r2SCAN run on Ga3Pd4Ge in R3 finished: conventional cell volume (hexagonal axes) = 358.5 Å³, number of atoms in the cell = 24
r2SCAN run on NiAs-type CrSb finished: conventional cell volume = 83.68 Å³, number of atoms in the cell = 4
r2SCAN run on AlTcGe in I4/mmm finished: conventional cell volume (Z = 4) = 193.8 Å³
PBEsol run on BiScTi2O6 in R3 finished: conventional cell volume (hexagonal axes, 30 atoms) = 342.4 Å³
r2SCAN+D3(BJ) run on SiSe2 in C222 finished: conventional cell volume (Z = 2) = 148.2 Å³
PET-MAD-S 1.6 (machine-learned potential) run on Zn7Se3Te4 in R3m finished: conventional cell volume (hexagonal axes) = 1092 Å³, number of formula units Z = 3
BEEF-vdW run on Ni3Pt4Os in I4/mmm (remark: doubtful) finished: conventional cell volume (16 atoms) = 223.5 Å³
PBEsol+SOC run on antifluorite Mg2C finished: conventional cell volume (12 atoms) = 159.6 Å³
LDA run on PbAgSb in F-43m finished: conventional cell volume = 309.7 Å³, number of atoms in the cell = 12, volume per atom = 25.80 Å³
PBE run on Sr2SnTiO6 in I4/m finished: conventional cell volume (Z = 2) = 263.0 Å³, volume per atom = 13.15 Å³
MACE-MPA-0 (machine-learned potential) run on paramontroseite VO2 in Pnma (remark: doubtful: it relaxed to a cell whose proportions differ from the given one's by over 8%) finished: conventional cell volume = 137.0 Å³, number of atoms in the cell = 12
r2SCAN+rVV10 run on CuNa4O4 in I4/m finished: conventional cell volume (Z = 2) = 229.7 Å³